Computed values

SCAN gives Cu in Fm-3m a cell volume of 45.56 Å³ and a number of atoms in the cell of 4.
r2SCAN meta-GGA predicts that cubic gallium nitride has a cell volume of 91.51 Å³ and a number of atoms in the cell of 8.
WC gives Sr2GeS3 in C2/c a cell volume (24 atoms) of 602.3 Å³.
HISS gives CoPd₂Ni in No. 123 (remark: doubtful: it relaxed to a cell whose proportions differ from the given one's by over 8%) a cell volume (Z = 1) of 55.35 Å³.
r2SCAN meta-GGA gives Pb₂ZrSnO₆ in No. 38 a cell volume (20 atoms) of 285.3 Å³.
r2SCAN meta-GGA predicts that TbPdSn in No. 62 has a cell volume (Z = 4) of 265.3 Å³ and a volume per atom of 22.11 Å³.
DFT (PBE) gives YCuZnP2 in P3m1 a cell volume of 89.60 Å³ and a number of atoms in the cell of 5.
HSE06 hybrid DFT gives La₆SnPb₂ in No. 38 a cell volume (18 atoms) of 615.6 Å³.
r2SCAN meta-GGA gives YSn₃As₄ in No. 139 a cell volume (16 atoms) of 389.3 Å³.
r2SCAN meta-GGA gives half-Heusler LuPdSb a cell volume of 272.5 Å³ and a number of formula units Z of 4.
r2SCAN meta-GGA predicts that Sr₂ScGaO₅ in No. 36 has a cell volume (36 atoms) of 490.3 Å³.
r2SCAN meta-GGA predicts that AlGa₃Sb₂As₂ in No. 160 has a cell volume (hexagonal axes, 24 atoms) of 620.3 Å³ and a volume per atom of 25.85 Å³.
r²SCAN0 gives kagome Fe₃Sn₂ in No. 166 a cell volume (hexagonal axes) of 522.6 Å³ and a number of atoms in the cell of 30.
DFT (PBEsol) predicts that Mg2Sc2Au3Zn in P-4m2 has a cell volume (8 atoms) of 142.4 Å³ and a volume per atom of 17.80 Å³.
Stillinger-Weber (force field) gives Hg₅Se₄Te in No. 160 a cell volume (hexagonal axes) of 875.7 Å³ and a number of formula units Z of 3.
r2SCAN meta-GGA gives ScNbC₂ in No. 123 a cell volume (Z = 1) of 46.73 Å³.
PET-OMAD-S (machine-learned potential) predicts that chalcopyrite zinc germanium arsenide has a cell volume (16 atoms) of 358.9 Å³.
PET-OMAD-S (machine-learned potential) gives In4GaP4As in Imm2 a cell volume of 496.4 Å³ and a number of formula units Z of 2.
HSE06 hybrid DFT predicts that Zr3TiSe8 in Cm has a cell volume of 545.4 Å³ and a number of formula units Z of 2.
PET-MAD-S 1.6+D3(BJ) (machine-learned potential) gives CdI2-type hafnium disulfide a cell volume of 67.09 Å³ and a number of formula units Z of 1.
r2SCAN meta-GGA predicts that NbFeAl in No. 38 has a cell volume (24 atoms) of 348.0 Å³.
r2SCAN meta-GGA gives MnPt7 in Fm-3m (remark: not the ground state) a cell volume of 486.3 Å³ and a number of formula units Z of 4.
r²SCAN+rVV10 predicts that Li₂PuSnBr₈ in No. 2 has a cell volume of 369.1 Å³, a number of formula units Z of 1 and a volume per atom of 30.76 Å³.
r2SCAN meta-GGA predicts that Sc₂TaNbRu₄Si₄ in No. 6 has a cell volume of 183.0 Å³ and a number of formula units Z of 1.
r2SCAN meta-GGA gives Ag₂Ga₂Te₃Se in No. 42 a cell volume of 932.3 Å³ and a number of atoms in the cell of 32.
r2SCAN meta-GGA gives Ba₂Ag₅AmS₆ in No. 12 a cell volume of 659.7 Å³ and a number of atoms in the cell of 28.
DFT (PBEsol) gives Na₂Nb₂SeS₅ in No. 8 a cell volume of 392.5 Å³ and a number of formula units Z of 2.
r2SCAN meta-GGA gives RaTiTeO₆ in No. 163 a cell volume of 282.8 Å³ and a number of atoms in the cell of 18.
r²SCAN+rVV10 gives LiSn₂O₃(OH)₃ in No. 31 a cell volume (Z = 2) of 216.0 Å³.
r2SCAN meta-GGA gives HfZrAs₂ in No. 186 a cell volume of 161.0 Å³ and a number of atoms in the cell of 8.
DFT (PBEsol) predicts that LiBeP in No. 166 has a cell volume (hexagonal axes) of 236.1 Å³ and a number of formula units Z of 6.
PET-OMat-S (machine-learned potential) predicts that GeSi₂Sb₄ in No. 11 has a cell volume of 464.6 Å³ and a number of atoms in the cell of 14.